Simulation summary

| crystal | space group | theory | remark | magnetic moment per formula unit [μB] |
|---|---|---|---|---|
| LiYO2 | Pnma | r2SCAN | - | 0.00 |
| KLiMgTe$_2$ | I-4m2, tetragonal | r2SCAN | - | 0.00 |
| tetragonal double perovskite CdO6Sr2W | - | r2SCAN+rVV10 | - | 0.00 |
| Co$_5$Si$_2$ | P-3m1, trigonal | r2SCAN | - | 6.40 |
| Al2GeSe2 | P-3m1 | HSE06+D3 | - | 0.00 |
| Sr$_2$RhMnN | P4/mmm, tetragonal | PBEsol | another spin order may be lower | 4.22 |
| RhCo$_2$Ni | Pmm2, orthorhombic | r2SCAN | another spin order may be lower | 5.45 |
| Ba$_2$Pt | P-3m1, trigonal | PBE | - | 0.00 |
| Sr$_3$Cu$_2$P$_2$Se | R-3m, rhombohedral | r2SCAN+rVV10 | - | 0.00 |
| SrCaMgP2 | P3m1 | r2SCAN | - | 0.00 |
| Na$_2$MgAl$_{10}$O$_{16}$F$_2$ | P3m1, trigonal | r2SCAN | - | 0.00 |
| Ta$_2$WO$_7$ | P2$_1$/c, monoclinic | r2SCAN+rVV10 | - | 0.00 |
| K2Pb2Ge2O7 | P-3 | HSE06+D3 | - | 0.00 |
| CsRbFeBr$_4$ | P-1, triclinic | r2SCAN+U+rVV10 | - | 0.00 |
| Ca$_5$Mn$_3$O$_8$ | F222, orthorhombic | r2SCAN+rVV10 | - | 0.00 |
| MnCoP | P4/nmm, tetragonal | PBEsol | other calculations of this phase find no net moment | 2.67 |
| Cs$_2$AgTaSe$_4$ | Fddd, orthorhombic | r2SCAN | - | 0.00 |
| CuFe$_2$O$_2$F$_4$ | P4$_2$/mnm, tetragonal | r2SCAN+rVV10 | - | 0.00 |
| CoNi$_2$ | Pnma, orthorhombic | r2SCAN | - | 3.30 |
| Y$_3$InZrN$_4$ | P4/nmm, tetragonal | r2SCAN | - | 0.00 |
| Mn$_3$CoNi$_4$Al$_8$ | I4/mmm, tetragonal | PBEsol | another spin order may be lower | 4.81 |
| perovskite ErScO$_3$ | - | HSE06 | 4f moments left out | 0.00 |
| KMnF4 | P-1 | PBE | - | 4.00 |
| Co$_3$Ge$_2$ | P-6m2, hexagonal | PBE | other calculations of this phase find no net moment | 2.14 |
| MnCr2O4 | Fd-3m | r2SCAN | - | 2.00 |
| MnFePtNi | Pmmm, orthorhombic | PBE | another spin order may be lower | 7.2 |
| Li$_5$Ti$_8$O$_{16}$ | P-42m, tetragonal | r2SCAN | the magnetic order is undecided | 0.89 |
| Dy$_3$FeGe$_3$ | C2/m, monoclinic | r2SCAN+rVV10 | 4f moments left out | 0.00 |
| Co$_5$Cu$_3$Be$_6$ | P4/mmm, tetragonal | PBEsol | the magnetic order is undecided | 1.48 |
| Sc$_3$Ga$_5$O$_{12}$ | Ia-3d, cubic | HSE06+D3 | - | 0.00 |
| NaNbSe2 | P63/mmc | optB86b-vdW | - | 0.00 |
| Ba$_2$HoNbO$_6$ | Fm-3m, cubic | PBEsol+SOC | other calculations of this phase find no net moment | 3.88 |